Simulation summary

compound; symmetry; functional; result; lab value
Hf3 Ir7 Si4; C2/m; DFT-r2SCAN; "E above hull 0.0 meV/atom; cohesive energy (E_coh) 7.27 eV/atom; D(EF) 0.37 per eV per atom; band value of the electronic specific heat coefficient 12.0 mJ/(mol K²); crystal density 15.57 g/cc; formation energy per atom including spin-orbit coupling -0.997 eV/atom"; -
O12 Ru1 Y6; R-3; DFT-r2SCAN; "S_vib(50 K) 21 J/(mol K); S_vib(100 K) 89 J/(mol K); S_vib(200 K) 249 J/(mol K); S_vib(298 K) 386 J/(mol K); S_vib(600 K) 678 J/(mol K); S_vib(1000 K) 912 J/(mol K)"; -
Ac1 In2 Mg6; P4/mmm; DFT-r2SCAN; "E above hull 18 meV/atom; cohesive energy (E_coh) 2.31 eV/atom; D(EF) 0.34 per eV per atom; band value of the electronic specific heat coefficient 7.11 mJ/(mol K²); crystal density 4.33 g/cc; formation energy per atom including spin-orbit coupling -0.243 eV/atom"; -
Hf2 Si2 Zr1; P4/mbm; DFT-r2SCAN; "E above hull 23 meV/atom; cohesive energy (E_coh) 6.40 eV/atom; D(EF) 0.68 per eV per atom; band value of the electronic specific heat coefficient 8.05 mJ/(mol K²); crystal density 9.21 g/cc; formation energy per atom including spin-orbit coupling -0.855 eV/atom"; -
Be2 Co3 Ge2; R-3m; a learned potential, harmonic, on a structure that the potential relaxed and DFT didn't; "MLIP ratio of the top to the bottom of the first phonon gap (1 if gapless) 1.06; zero-point energy from a machine-learned potential 50.0 meV/atom; S_vib (298 K, MLIP) 163.8 J/(mol K)"; -
γ-MoC; P-6m2; r²SCAN, harmonic; "ratio of the frequencies just above and just below the lowest phonon gap in r2SCAN (1 for a gapless spectrum) 1.31; phonon zero-point energy computed with the r2SCAN functional 81.2 meV/atom; r²SCAN-calculated S_vib at 298 K 26.6 J/(mol K)"; MoC (phase not stated): standard entropy 36.7 J/(mol K) (298.15 K)
Ba1 P15; P-1; r²SCAN+rVV10; "isochoric molar heat capacity at 50 K 77 J/(mol K); isochoric molar heat capacity at 100 K 166 J/(mol K); isochoric molar heat capacity at 200 K 290 J/(mol K); isochoric molar heat capacity at 298 K 341 J/(mol K); isochoric molar heat capacity at 600 K 382 J/(mol K); isochoric molar heat capacity at 1000 K 394 J/(mol K)"; -
Ca1 Co1 La3; Pm-3m; DFT-r2SCAN; "E above hull 73 meV/atom; cohesive energy (E_coh) 3.69 eV/atom; D(EF) 1.22 per eV per atom; band value of the electronic specific heat coefficient 14.40 mJ/(mol K²); crystal density 4.91 g/cc"; -